Computed values

Compound & Space group & System & Functional & Remark & Result \\
\hline
monoclinic MgCa$_3$Li$_2$Si$_2$N$_6$ & No. 12 & - & r²SCAN & - & silicon 3p occupation number per atom 1.1; silicon 3p band centre (filled states only, valence band top at zero) -3.94 eV; nitrogen 2p occupation number per atom 4.7; nitrogen 2p band centre (filled states only, valence band top at zero) -2.21 eV \\
trigonal Ba$_6$N$_3$HCl$_2$ & No. 164 & - & r2SCAN+rVV10 & - & max. phonon frequency 801 1/cm; highest long-wavelength LO phonon frequency ω$_{LO}$ 801 1/cm; phonon band center 173 1/cm; Debye temperature Θ$_D$ based on the mean phonon frequency ⟨ω⟩ 332 K; largest gap in the phonon spectrum 64 1/cm; vibrational energy at 0 K 32.2 meV per atom \\
orthorhombic yttrium oxycarbonate & No. 63 & - & r²SCAN & - & frequency of the highest polar LO mode 1577 1/cm \\
ErCr2Ga2 & I4/mmm & - & PBEsol & - & near-Fermi-level density of states (DOS, window half-width ≈ 0.2 eV) 1.954 states/eV per atom; spin polarization around the Fermi energy -66.97 %; largest atomic spin magnetic moment 2.554 μ_B \\
orthorhombic Zn(NH$_3$)CO$_3$ & No. 33 & - & r2SCAN+rVV10 & - & mean Zn Bader volume 11.3 Å^3; mean C Bader volume 3.3 Å^3; mean O Bader volume 15.9 Å^3; mean N Bader volume 16.8 Å^3; mean H Bader volume 3.3 Å^3 \\
orthorhombic Ti$_3$SrBa$_2$O$_9$ & No. 35 & - & r²SCAN & has imaginary modes & optical permittivity ε$_{opt}$ 5.50; refractive index (RI) 2.35; refractive index anisotropy (Δn) 0.120; reflectance R (hν < E$_g$) 0.162; optical polarizability 27.1 Å³ per formula unit; frequency of the highest polar LO mode 752 1/cm \\
Na3SmCl6 & R3 & - & r²SCAN & - & atomic volume 26.6 Å³ per atom \\
tetragonal Sn$_3$InRh$_4$La$_2$ & No. 115 & - & r²SCAN & - & lanthanum 5d occupation number per atom 2.0; La 5d-band center vs. E$_F$ (occupied states) -2.35 eV; lanthanum 4f occupation number per atom 0.2; La 4f-band center vs. E$_F$ (occupied states) -1.65 eV; rhodium 4d occupation number per atom 8.5; Rh 4d-band center vs. E$_F$ (occupied states) -2.39 eV \\
rhombohedral NbBSe & No. 166 & - & optB88-vdW & - & computed band-gap energy 0.00 eV \\
monoclinic Al$_4$Sr$_2$PoTe$_7$ & No. 5 & - & HSE06 & - & computed band-gap energy 2.05 eV \\
Zr$_2$InN (0001)/hexagonal molybdenum disulfide (0001) & - & - & r2SCAN+rVV10 & - & minimum distance across the interface d$_{min}$ 2.59 angstrom; interfacial dipole energy -0.289 eV \\
triclinic SnMn$_2$AcO$_6$ & No. 1 & - & r2SCAN+U & - & NN Mn–O separation 1.90 angstrom; NN Sn–O separation 2.03 angstrom; NN Ac–O separation 2.43 angstrom \\
silver (111)/trititanium aluminide (0001) & - & - & r2SCAN+rVV10 & - & ideal work of separation (W$_{sep}$) 3.18 J/m^2; minimum distance across the interface d$_{min}$ 2.80 angstrom; work function difference (Ag minus Ti$_3$Al) 0.19 eV \\
monoclinic Pd$_6$Sr$_2$P & No. 12 & - & r²SCAN & - & interband imaginary permittivity ε″ at 3 eV 11; interband imaginary permittivity ε″ at 5 eV 5.4 \\
orthorhombic CrZr$_2$N$_3$(010) slab & No. 71 & 9.0 Å thick layer & r²SCAN & doubtful & spin polarization around the Fermi energy -10.51 % \\
tetragonal TiAg$_2$CaS$_4$ & No. 121 & - & r²SCAN & signs depend on the cell's orientation & lattice-mediated part of the Pockels coefficient r$_{41}$ 2.27 pm/V; lattice-mediated part of the Pockels coefficient r$_{63}$ 1.37 pm/V \\
orthorhombic Ni$_2$FeGe$_3$ & No. 62 & - & r²SCAN & - & K$_0$ 136 GPa \\
rhombohedral MoZrS$_4$ & No. 160 & - & MS0 & - & near-Fermi-level density of states (DOS, window half-width ≈ 0.2 eV) 0.289 states/eV per atom \\
monoclinic Pt$_6$CoW & No. 12 & - & r²SCAN & - & N(E$_F$) 0.62 per eV per atom \\
tetragonal SnPd$_5$As & No. 123 & - & r²SCAN & - & formation energy from the elements -0.48 eV/atom \\
tetragonal In$_2$Co$_3$V & No. 123 & - & r²SCAN & - & principal EFG component V$_{zz}$ at the V site 2.69 ×10²¹ V/m²; quadrupole asymmetry parameter for vanadium 0.00; V quadrupolar coupling constant C$_Q$ (absolute value) 3.38 MHz; highest nuclear quadrupole resonance frequency of vanadium 0.724 MHz; principal EFG component V$_{zz}$ at the In site -4.33 ×10²¹ V/m²; quadrupole asymmetry parameter for indium 0.00 \\
orthorhombic Zr$_2$ZnCaN$_4$ & No. 63 & 300 K & r²SCAN & - & median MFP of heat-carrying phonons 3.2 nm; median velocity of the phonons responsible for heat conduction 3.0 km/s; median lifetime of heat-carrying phonons 1.2 ps \\
tetragonal Cu$_6$ScSi$_2$(113) slab & No. 123 & - & r²SCAN & - & surface energy γ 1.51 J/m^2 \\
monoclinic NpScBr$_6$ & No. 12 & - & r2SCAN+rVV10 & - & size of the spin moment per neptunium atom with spin-orbit interaction included 3.61 μ_B; total spin magnetic moment with spin-orbit coupling 3.88 μB per formula unit \\
USb2O6 & C2/m & - & r2SCAN+rVV10 & - & conduction-band effective mass 16.00 m_0 \\
tetragonal RbAt$_2$F & No. 123 & - & r2SCAN+rVV10 & - & energy above the hull (EAH) 85 meV per atom; density ρ 5.95 g/cm3; formation energy with SOC -1.344 eV/atom \\
tetragonal In$_2$Ir$_3$Ta & No. 123 & - & r²SCAN & - & average QTAIM charge of Ta 1.53 e; average QTAIM charge of Ir -1.05 e; average QTAIM charge of In 0.81 e \\
Y3ScO6 & R-3 & Zr on Sc's site, site 3b at 0 0 0.5 & HSE06 & - & emission linewidth at 300 K for hole capture by the 0 charge state 0.73 eV \\
trigonal Zn$_7$CaO$_8$ & No. 156 & - & SevenNet-l3i5 (machine-learned potential) & - & atomic volume 13.0 Å³ per atom \\
orthorhombic PtGeSe(010) slab & No. 29 & Se-terminated, with Pt beneath & r²SCAN & - & surface energy γ 0.66 J/m^2 \\
triclinic C$_{17}$H$_{17}$N$_3$O$_3$ & No. 2 & - & r2SCAN+rVV10 & - & conduction-band effective mass 4.00 m_0 \\
Ti6C2O & P42/mnm & dilute Zr solute on Ti's site & r²SCAN & with a chemical potential of -0.11 eV for the replaced atom & solution energy relative to the elemental solute 0.35 eV \\